Calculated properties

We ran r²SCAN on Sc3NiAl3Ge2 (P-62m) and found that its unit-cell volume (9 atoms) is 151.5 Å³. When CdRuPdIn (F-43m) is calculated with AM05, the unit cell volume (16 atoms) is 261.6 Å³. When Pd6NiAl (P4/mmm) is calculated with optPBE-vdW, the volume of the unit cell (Z = 1) is 117.7 Å³. When LuInI6 (C2) is calculated with HSE06+D3, the unit cell volume is 680.1 Å³, the number of formula units Z is 2 and the volume per atom is 42.51 Å³.